Simulation summary

r2SCAN+rVV10 run on BiO2Sc (space group #147) finished: volume of the conventional unit cell (Z = 18) = 1218 Å³
GGA-PBEsol run on IrPdSi2 (space group Pmn21) finished: volume of the unit cell (8 atoms) = 114.5 Å³